When CrCuO12V4 [#5] is calculated with r²SCAN+U, the elastic tensor component C11 is 130 GPa, the elastic tensor component C12 is 57.7 GPa, the elastic tensor component C13 is 53.0 GPa, the elastic tensor component C22 is 104 GPa, the elastic tensor component C23 is 50.2 GPa and the elastic tensor component C33 is 116 GPa.

We ran r2SCAN on Ca4Ga3Sn [#25] and found that its elastic tensor component C44 is 22.6 GPa, its elastic tensor component C55 is 30.1 GPa and its elastic tensor component C66 is 37.0 GPa.

We ran r2SCAN on Al2CoY [#63] and found that its elastic tensor component C11 is 175 GPa, its elastic tensor component C12 is 64.7 GPa, its elastic tensor component C13 is 85.4 GPa, its elastic tensor component C22 is 117 GPa, its elastic tensor component C23 is 62.0 GPa and its elastic tensor component C33 is 167 GPa.

We ran r²SCAN+U on Ca3YV4O12 [Pm] and found that its elastic tensor component C46 is 1.6 GPa.

We ran r²SCAN+rVV10 on C8H20S2Si2 [P-1] and found that its elastic tensor component C44 is 10.0 GPa, its elastic tensor component C55 is 3.7 GPa, its elastic tensor component C66 is 2.5 GPa, its elastic tensor component C14 is 1.1 GPa, its elastic tensor component C15 is 0.8 GPa and its elastic tensor component C16 is 0.5 GPa.

When Ti4Mo3Ni [Pmmm] is calculated with r2SCAN, the elastic tensor component C44 is 69.8 GPa, the elastic tensor component C55 is 34.3 GPa and the elastic tensor component C66 is 28.6 GPa.

When CuSe4Zn3 [#215] is calculated with r2SCAN, the elastic tensor component C11 is 82.6 GPa, the elastic tensor component C12 is 57.6 GPa and the elastic tensor component C44 is 30.8 GPa.

When Ca2NiSi2 [C2/m] is calculated with r2SCAN, the elastic tensor component C11 is 84.0 GPa, the elastic tensor component C12 is 42.0 GPa, the elastic tensor component C13 is 28.3 GPa, the elastic tensor component C22 is 129 GPa, the elastic tensor component C23 is 58.1 GPa and the elastic tensor component C33 is 110 GPa.

When HfNTa [#12] is calculated with r2SCAN, the elastic tensor component C46 is 19.0 GPa.

When LiBrO4·H2O [#15] is calculated with r2SCAN, the elastic tensor component C46 is 0.8 GPa.

We ran r2SCAN on Eu2LiSi3 [#12] and found that its elastic tensor component C44 is 51.7 GPa, its elastic tensor component C55 is 44.8 GPa, its elastic tensor component C66 is 44.0 GPa, its elastic tensor component C15 is 3.1 GPa, its elastic tensor component C25 is -6.9 GPa and its elastic tensor component C35 is 7.4 GPa.

When Cr2Ru5V [#42] is calculated with r2SCAN, the elastic tensor component C44 is 91.1 GPa, the elastic tensor component C55 is 116 GPa and the elastic tensor component C66 is 117 GPa.

When sulvanite-type Cu3S4Ta [#215] is calculated with r2SCAN, the elastic tensor component C11 is 97.6 GPa, the elastic tensor component C12 is 14.8 GPa and the elastic tensor component C44 is 19.9 GPa.

We ran r2SCAN on Ti5Pd4In [Pmmm] and found that its elastic tensor component C11 is 250 GPa, its elastic tensor component C12 is 118 GPa, its elastic tensor component C13 is 70.4 GPa, its elastic tensor component C22 is 220 GPa, its elastic tensor component C23 is 131 GPa and its elastic tensor component C33 is 212 GPa.

When Ir3Mo3Rh2 [#71] is calculated with r2SCAN, the elastic tensor component C44 is 232 GPa, the elastic tensor component C55 is 195 GPa and the elastic tensor component C66 is 220 GPa.

We ran r2SCAN on Al3Pt5 [#65] and found that its elastic tensor component C44 is 117 GPa, its elastic tensor component C55 is 64.6 GPa and its elastic tensor component C66 is 112 GPa.

We ran r²SCAN+rVV10 on As2SbY3 [#71] and found that its elastic tensor component C11 is 140 GPa, its elastic tensor component C12 is 23.9 GPa, its elastic tensor component C13 is 65.1 GPa, its elastic tensor component C22 is 179 GPa, its elastic tensor component C23 is 22.6 GPa and its elastic tensor component C33 is 144 GPa.

When NiP2TeO8 [P-1] is calculated with r²SCAN+U, the elastic tensor component C24 is 1.0 GPa, the elastic tensor component C25 is -5.0 GPa, the elastic tensor component C26 is 3.1 GPa, the elastic tensor component C34 is 0.0 GPa, the elastic tensor component C35 is -20.9 GPa and the elastic tensor component C36 is 10.5 GPa.

We ran r²SCAN+rVV10 on Sb [#64] and found that its elastic tensor component C11 is 80.6 GPa, its elastic tensor component C12 is 12.7 GPa, its elastic tensor component C13 is 28.3 GPa, its elastic tensor component C22 is 52.9 GPa, its elastic tensor component C23 is 6.9 GPa and its elastic tensor component C33 is 28.2 GPa.

When C10H10BrO5P [#2] is calculated with r²SCAN+rVV10, the elastic tensor component C11 is 63.1 GPa, the elastic tensor component C12 is 11.4 GPa, the elastic tensor component C13 is 21.7 GPa, the elastic tensor component C22 is 17.7 GPa, the elastic tensor component C23 is 12.2 GPa and the elastic tensor component C33 is 25.5 GPa.

We ran r2SCAN on AuLa8Sn2 [#12] and found that its elastic tensor component C46 is 0.7 GPa.

When B4Eu4F2O11 [#15] is calculated with r2SCAN, the elastic tensor component C44 is 69.2 GPa, the elastic tensor component C55 is 59.9 GPa, the elastic tensor component C66 is 64.3 GPa, the elastic tensor component C15 is -19.6 GPa, the elastic tensor component C25 is -6.1 GPa and the elastic tensor component C35 is -7.9 GPa.

We ran r2SCAN on LaErO3 [Pnma] and found that its elastic tensor component C44 is 70.7 GPa, its elastic tensor component C55 is 72.1 GPa and its elastic tensor component C66 is 78.9 GPa.

When Ag4Au4Sb [I4/mmm] is calculated with r2SCAN, the elastic tensor component C11 is 161 GPa, the elastic tensor component C12 is 85.4 GPa, the elastic tensor component C13 is 98.7 GPa, the elastic tensor component C33 is 132 GPa, the elastic tensor component C44 is 24.8 GPa and the elastic tensor component C66 is 7.4 GPa.

When Al2InN3 [#36] is calculated with r2SCAN, the elastic tensor component C11 is 343 GPa, the elastic tensor component C12 is 127 GPa, the elastic tensor component C13 is 102 GPa, the elastic tensor component C22 is 335 GPa, the elastic tensor component C23 is 103 GPa and the elastic tensor component C33 is 334 GPa.

We ran r2SCAN on Ba3GaSn3 [#12] and found that its elastic tensor component C44 is 24.9 GPa, its elastic tensor component C55 is 16.9 GPa, its elastic tensor component C66 is 13.0 GPa, its elastic tensor component C15 is -1.3 GPa, its elastic tensor component C25 is 2.2 GPa and its elastic tensor component C35 is -1.5 GPa.

We ran r²SCAN+rVV10 on Ag2Ga2Se3Te [#5] and found that its elastic tensor component C11 is 73.1 GPa, its elastic tensor component C12 is 46.6 GPa, its elastic tensor component C13 is 45.0 GPa, its elastic tensor component C22 is 69.5 GPa, its elastic tensor component C23 is 50.3 GPa and its elastic tensor component C33 is 81.7 GPa.

We ran r2SCAN on Cl5Dy3S2 [#62] and found that its elastic tensor component C44 is 5.2 GPa, its elastic tensor component C55 is 41.1 GPa and its elastic tensor component C66 is 26.4 GPa.

When Ge2RuSc6 [#189] is calculated with r2SCAN, the elastic tensor component C11 is 149 GPa, the elastic tensor component C12 is 58.5 GPa, the elastic tensor component C13 is 65.3 GPa, the elastic tensor component C33 is 128 GPa and the elastic tensor component C44 is 63.4 GPa.

We ran r2SCAN on double perovskite BiO6Sr2Y and found that its elastic tensor component C46 is 3.6 GPa.

When Ge2Lu2O7 [#12] is calculated with r2SCAN, the elastic tensor component C44 is 69.0 GPa, the elastic tensor component C55 is 71.8 GPa, the elastic tensor component C66 is 52.9 GPa, the elastic tensor component C15 is -10.7 GPa, the elastic tensor component C25 is 36.0 GPa and the elastic tensor component C35 is 13.2 GPa.

When As4O9Sm2 [#2] is calculated with r2SCAN, the elastic tensor component C11 is 129 GPa, the elastic tensor component C12 is 32.7 GPa, the elastic tensor component C13 is 10.4 GPa, the elastic tensor component C22 is 117 GPa, the elastic tensor component C23 is 14.2 GPa and the elastic tensor component C33 is 50.8 GPa.